{"formula": "NaAlF4", "sg": "Cmcm, #63", "xc": "r2SCAN", "magnetic moment [μB per formula unit]": 0.00}
{"formula": "BaCo4SnO7", "sg": "I-4, #82", "xc": "r2SCAN+U", "magnetic moment [μB per formula unit]": 0.00}
{"formula": "ZnIn2SeS3", "sg": "P2/m, #10", "xc": "r2SCAN+rVV10", "magnetic moment [μB per formula unit]": 0.00}
{"formula": "Sc5SbTe5", "sg": "C2/m, #12", "xc": "rev-vdW-DF2", "magnetic moment [μB per formula unit]": 0.00}
{"formula": "Pr3Ag3Sb4", "sg": "I-43d", "xc": "r2SCAN+rVV10", "remark": "4f moments left out", "magnetic moment [μB per formula unit]": 0.00}
{"formula": "GaSbTe", "sg": "Pmc21, #26", "xc": "rev-vdW-DF2", "magnetic moment [μB per formula unit]": 0.00}
{"formula": "MnFe2Ni3", "sg": "C2/m, #12", "xc": "LDA", "remark": "another spin order may be lower", "magnetic moment [μB per formula unit]": 9.87}
{"formula": "HoCo3Cu2", "sg": "P6/mmm, #191", "xc": "HSE06", "remark": "another spin order may be lower", "magnetic moment [μB per formula unit]": 8.54}
{"formula": "WFe2Zn", "sg": "P4/mmm, #123", "xc": "PBEsol+SOC", "remark": "another spin order may be lower", "magnetic moment [μB per formula unit]": 2.51}
{"formula": "HfTi2N3", "sg": "Immm, #71", "xc": "r2SCAN", "magnetic moment [μB per formula unit]": 0.00}
{"formula": "Ba2HgI6", "sg": "P21/c", "xc": "r2SCAN+rVV10", "magnetic moment [μB per formula unit]": 0.00}
{"formula": "Fe7Co3PdNi3", "sg": "P4mm", "xc": "r2SCAN-L", "remark": "another spin order may be lower", "magnetic moment [μB per formula unit]": 26.21}
{"formula": "MnBr2", "sg": "Pna21", "xc": "r2SCAN+U+rVV10", "magnetic moment [μB per formula unit]": 0.00}
{"formula": "Hf2GeO2", "sg": "R-3m, #166", "xc": "r2SCAN", "magnetic moment [μB per formula unit]": 0.00}
{"formula": "Fe5Co9NiSi5", "sg": "Imm2, #44", "xc": "r2SCAN", "magnetic moment [μB per formula unit]": 28.89}
{"formula": "NpGa6", "sg": "P4/mmm, #123", "xc": "LDA", "magnetic moment [μB per formula unit]": 0.00}